Simulation summary

[r2SCAN] Hf6IrAs2 (space group P-62m): D(E_F) with spin-orbit interaction = 0.52 per eV per atom